Simulation summary

Q: What does DFT (r2SCAN) give for Zr<sub>3</sub>Pd<sub>3</sub>Zn<sub>2</sub>Al (Cm)?
A: The lattice constant a is 7.127 Å, the lattice constant b is 12.55 Å and the lattice constant c is 3.497 Å.

Task: estimate the mBEEF result for TaAl (I41/amd).
Answer: density of states within about 0.2 eV of the Fermi level 0.560 states/eV per atom and mean Fermi velocity 5.033 10⁵ m/s

Q: What does DFT (r2SCAN) give for BaSr<sub>3</sub>N<sub>2</sub>H<sub>2</sub> (Cm)?
A: The energy of formation is -0.73 eV per atom.

Q: What does rev-vdW-DF2 give for Hf2VS4Se2 (Cm)?
A: The energy of formation is -1.31 eV per atom.

Task: estimate the HSE06 + SOC result for free holes in LaAgOTe (P4/nmm).
Answer: highest power factor over relaxation time (300 K) 3.5 ×10¹⁰ W/(m K² s), highest power factor over relaxation time (600 K) 13 ×10¹⁰ W/(m K² s) and highest power factor over relaxation time (900 K) 25 ×10¹⁰ W/(m K² s)

Q: What does OFR2 give for EuGe2-type SrGe<sub>2</sub>?
A: The energy of formation is -0.54 eV per atom.

Task: estimate the r²SCAN+U+rVV10 shifted to the HSE06 gap result for KMgTiBr<sub>6</sub> (Cc).
Answer: theoretical onset above band gap 1.12 eV, onset of direct absorption at 10 per μm 3.96 eV, direct absorption at 589 nm 0.00 per μm and efficiency of an ideal solar cell 0.5 μm thick by direct absorption 2.7 %

Q: What does DFT (r2SCAN) give for AlN (Pnnm)?
A: The net moment is 0.00 μB per atom.

Q: What does DFT (r2SCAN) give for W5Si3 (P4/nmm)?
A: The resistivity times mean free path is 27.6 10⁻¹⁶ Ω m², the resistivity times mean free path, along the best axis is 21.4 10⁻¹⁶ Ω m², the resistivity times mean free path, along the worst axis is 65.3 10⁻¹⁶ Ω m² and the spin polarisation of the current, negative for the minority spin is 0.00 %.

Task: estimate the r²SCAN + SOC result for Rb<sub>2</sub>SnAs<sub>2</sub> (Ibam) (remark: The undoped crystal's own electrons and holes change the coefficient by 10 μV/K or more up to 10¹⁸ per cm³ at 900 K, and the second set's often at heavier doping and lower temperature too. Those values hang on the gap, and on giving electrons and holes the same relaxation time. r2SCAN usually makes a gap too narrow).
Answer: undoped conductivity over relaxation time (600 K) 2e-05 ×10¹⁸ per Ω m s and undoped conductivity over relaxation time (900 K) 0.0028 ×10¹⁸ per Ω m s

Q: What does DFT (r2SCAN) give for Zn<sub>2</sub>(O<sub>2</sub>)(SeO<sub>4</sub>)<sub>2</sub> (P2<sub>1</sub>/c)?
A: The energy above hull is 46 meV/atom, the cohesive energy is 3.45 eV/atom and the density is 3.66 g/cm³.

Q: What does DFT (r2SCAN) give for Y<sub>3</sub>IrPd<sub>2</sub> (Cmmm)?
A: The unscreened plasma energy of free electrons is 5.18 eV, the least unscreened plasma energy over polarisations is 5.03 eV, the lowest plasmon is 11.25 eV, the plasmonic quality −ε1/ε2 at 633 nm is 0.57, the sunlight absorbed by an opaque piece is 39 % and the daylight through a 10 nm film is 44 %.

Q: What does DFT (r2SCAN) give for La<sub>3</sub>Ni<sub>13</sub>B<sub>2</sub> (P6/mmm)?
A: The states at the Fermi level per eV per atom of its element (La 5d) is 0.27, the states at the Fermi level per eV per atom of its element (La 4f) is 0.035, the states at the Fermi level per eV per atom of its element (Ni 3d) is 0.45 and the states at the Fermi level per eV per atom of its element (B 2p) is 0.18.

Task: estimate the optB88-vdW result for HfSe3 (P21/m) (+1.5% uniaxial strain along [010]).
Answer: lowest optical phonon at the zone centre (negative if imaginary) 41.46 cm⁻¹

Q: What does r²SCAN shifted to the HSE06 gap give for CsAgTcF<sub>6</sub> (P-31c)?
A: The refractive index at 589 nm (across c) is 1.52 and the refractive index at 589 nm (along c) is 1.49.

Task: estimate the Meep, on r²SCAN with the gap of HSE06 result for BiCrTeO6 (P-31c).
Answer: wire-grid extinction ratio at 365 nm 0.1 dB and wire-grid transmittance at 365 nm 96 %